{"compound": "Br₂Cl₄HOs", "space_group": "C2/m, No. 12", "system": "-1% equibiaxial strain in (100)", "method": "HSE06+D3", "longest distance from Cl to its first shell of neighbours [Å]": 2.270, "strain normal to the (100) plane [%]": 0.478}